Calculated properties

HgBeSe₂ in I4̄2d, temperature: 300
functional: PBEsol
lattice thermal conductivity κl parallel to c at T = 300 K from Boltzmann transport calculations with the PBEsol functional: 1.72 W/mK